When Au2Zn [I4/mmm] is calculated with r2SCAN, the number of 5d electrons per gold atom in filled states is 9.8, the occupied Au 5d band center relative to the Fermi level is -4.77 eV, the number of 3d electrons per zinc atom in filled states is 10 and the occupied Zn 3d band center relative to the Fermi level is -7.88 eV. We ran r2SCAN on Zr3Cu4Sn6 [I4/mmm] and found that its number of 4d electrons per zirconium atom in filled states is 3.3, its occupied Zr 4d band center relative to the Fermi level is -2.09 eV, its number of 3d electrons per copper atom in filled states is 9.7, its occupied Cu 3d band center relative to the Fermi level is -3.54 eV, its number of 5s electrons per tin atom in filled states is 1.4 and its occupied Sn 5s band center relative to the Fermi level is -8.11 eV. When CoRhSb2 [Pmma] is calculated with r2SCAN, the number of 3d electrons per cobalt atom in filled states is 8.0, the occupied Co 3d band center relative to the Fermi level is -1.83 eV, the number of 4d electrons per rhodium atom in filled states is 8.5, the occupied Rh 4d band center relative to the Fermi level is -2.80 eV, the number of 5s electrons per antimony atom in filled states is 1.6 and the occupied Sb 5s band center relative to the Fermi level is -9.99 eV. We ran r2SCAN on Sr2Ca3Rh2 [C2/m] and found that its number of 4d electrons per rhodium atom in filled states is 9.1 and its occupied Rh 4d band center relative to the Fermi level is -1.54 eV.